At the r2SCAN+rVV10 level, NbBSe [No. 166] shows a conventional cell volume (hexagonal axes, Z = 6) of 272.5 Å³ and a volume per atom of 15.14 Å³.
At the GFN1-xTB (tight binding) level, Pt [Fm-3m] shows a conventional cell volume of 69.14 Å³ and a number of atoms in the cell of 4.
At the PET-OMAD-S (machine-learned potential) level, cubic CsGeI3 shows a conventional cell volume of 198.3 Å³ and a number of formula units Z of 1.
According to LDA, Ca2Al3InO8 [Pm] has a conventional cell volume of 153.2 Å³ and a number of formula units Z of 1.
At the SevenNet-0 (machine-learned potential) level, In2Al2B3N7 [Imm2] shows a conventional cell volume (Z = 2) of 269.1 Å³ and a volume per atom of 9.612 Å³.
According to r2SCAN, SrRuRhSb2 [No. 119] has a conventional cell volume of 227.7 Å³ and a number of atoms in the cell of 10.
At the HSE06 level, Nb3Mn2Pd [No. 123] shows a conventional cell volume of 89.42 Å³ and a number of atoms in the cell of 6.
According to MACE-MPA-0+D3(BJ) (machine-learned potential), TaNbO5 [P21/m] has a conventional cell volume of 199.5 Å³ and a number of atoms in the cell of 14.
At the r2SCAN+rVV10 level, UO2(H2PO2)2·H2O [No. 14] shows a conventional cell volume of 750.1 Å³ and a number of formula units Z of 4.
At the PBEsol level, delta-Er2S3 [No. 11] shows a conventional cell volume of 669.9 Å³ and a number of atoms in the cell of 30.
According to r2SCAN, Ti2Si3C3Sn2 [No. 160] has a conventional cell volume (hexagonal axes) of 466.2 Å³, a number of formula units Z of 3 and a volume per atom of 15.54 Å³.
According to PET-OMAD-S (machine-learned potential), YSc3Al3N7 [No. 160] has a conventional cell volume (hexagonal axes) of 434.6 Å³, a number of formula units Z of 3 and a volume per atom of 10.35 Å³.